[r2SCAN+U+rVV10] rhombohedral Mn3GeI8 (R-3m, no. 166): magnetic moment = 0.0 μ_B/atom
[r2SCAN+SOC] tetragonal Zr2Pd2InSb (I-42d, no. 122), free holes (remark: The undoped crystal's own electrons and holes change the coefficient by 10 μV/K or more up to 10¹⁹ per cm³ at 600 K and up to 10²⁰ at 900 K, and the second set's often at heavier doping and lower temperature too. Those values, of which some even have their sign reversed, hang on the gap, and on giving electrons and holes the same relaxation time. HSE06 gives these bands a gap of 0.63 eV): peak relaxation-time-normalized power factor at 300 K = 15 ×10¹⁰ W/(m K² s), peak relaxation-time-normalized power factor at 600 K = 36 ×10¹⁰ W/(m K² s), peak relaxation-time-normalized power factor at 900 K = 49 ×10¹⁰ W/(m K² s)